Simulation summary

formula; space group; case; experimental value; theory; remark; surface energy per unit area [J m⁻²]
Ir₃Y₂Si₅(010); Ibam; outermost layer Si, subsurface Ir; -; r2SCAN; -; 1.50
In₃Se₂(011̄8); R3̄m; -; -; r2SCAN+rVV10; -; 0.39
HfCuSi; Pnma; (210) surface; -; r2SCAN; -; 1.83
SrMg5; P6/mmm; (21-30) surface; -; r2SCAN; -; 0.75
NaTaN2; I-42d; (110) surface, 3.8 Å film; -; LDA; doubtful: it includes the strain energy of another functional's geometry; 2.02
IrBa₂O₄(101); I4₁/acd; outermost layer O, subsurface BaO and Ir; -; r2SCAN; -; 0.81
ZrNb3Mn6Fe2; P3m1; (10-12) surface; -; r2SCAN; -; 2.45
Ca2ZrO4; Pbam; (010) surface, 19.6 Å film; -; HSEsol; doubtful: it includes the strain energy of another functional's geometry; 1.22
Al₉Ir₃Lu₂(010); Cmcm; -; -; r2SCAN; -; 1.74
Mg2Ir2Ge; Immm; (001) surface, ending in Mg over Ir2Ge; -; r2SCAN; -; 1.02
PtRbCs₅Te₂(011); Pm; -; -; r2SCAN+rVV10; -; 0.27
Mo₇Ti(101); P4/mmm; -; -; r2SCAN; -; 3.21
sapphire (Al₂O₃); -; (0001) surface plane, outermost layer Al, subsurface 3 O; Al2O3 (R-3c): mean surface energy 1 J/m² (from equilibrium with liquid nickel, sessile drop); r2SCAN; -; 1.88
Ag₃IrY₄(110); P4/mmm; 7.4 Å film; -; HSE06; doubtful: it includes the strain energy of another functional's geometry; 1.05
rocksalt PbPo(110); -; outermost layer PbPo, subsurface PbPo; -; r2SCAN+rVV10; -; 0.44
Ba4Fe4O11; P1; (011) surface; -; r2SCAN; may be polar; 0.94
GdIn7TeSe19; P21; (001) surface; -; r2SCAN+rVV10; perhaps lowered by a distortion; 0.23
NiSrGe₂(110); Cmcm; outermost layer Sr, subsurface Ge; -; r2SCAN; -; 0.87
Ba3BAsS7; Pnma; (102) surface, ending in 2 S over Ba2S2; -; r2SCAN+rVV10; -; 0.43
Sn₂Ti₅(001); C2/m; -; -; PBEsol; -; 1.82
YPtSb; F-43m; (110) surface; -; r2SCAN; -; 1.24
Sc₂KF₇(100); Cmmm; -; -; r2SCAN; -; 0.38
FeMn₄Ta₅(110); P4/mmm; 6.4 Å film; -; PBEsol; -; 3.10
ZrBa₆S₈(110); Fm3̄m; -; -; r2SCAN+rVV10; -; 0.81